First-principles data

crystal & symmetry & case & method & result & experimental value \\
\hline
orthorhombic Sb2Se3 & Pnma & - & HSE06 hybrid DFT & calculated lowest direct bandgap 1.44 eV & smallest direct gap 1.22 eV \\
Sr$_{3}$Sc$_{2}$O$_{6}$ & I4/mmm & Sr on the Sc site (SrSc) & r2SCAN with HSE06 band edges & emission FWHM at 300 K for electron capture in charge state 0 0.68 eV & - \\
Y$_{2}$BC$_{2}$H & Pnma & - & r2SCAN meta-GGA & magnetic moment 0.00 μB per atom & - \\
α-Zn$_{2}$V$_{2}$O$_{7}$ & - & - & r2SCAN meta-GGA & effective mass of electrons at an angle of 16° to the normal of the (100) plane 1.9 m₀; electron m* at 16° relative to the c axis 2.3 m₀; b-axis electron effective mass 18 m₀ & - \\
Ruddlesden-Popper Ba2SnO4 & I4/mmm & - & r2SCAN for the defects, against the other code's G0W0 band edges & p-type pinning level above the G0W0 valence band edge 1.19 eV; E$_{CBM}$(G0W0) − E$_{F}$ at the n-type doping limit 0.10 eV & - \\
PdIn & P2$_{1}$3 & - & r2SCAN+D3(BJ)-ATM & mean atomic volume 17.7 A^3/atom & - \\
Mn$_{2}$FeF$_{6}$ & P4$_{2}$/mnm & - & r2SCAN+U & E_above_hull 2 meV atom⁻¹; D$_{calc}$ 4.01 g/cm^3 & - \\
C$_{4}$H$_{6}$ClLiO$_{6}$ & P$\bar{1}$ & - & r2SCAN+rVV10 & average Bader volume of Li 3.1 Å3; average Bader volume of H 6.2 Å3; average Bader volume of C 7.5 Å3; average Bader volume of O 16.7 Å3; average Bader volume of Cl 5.3 Å3 & - \\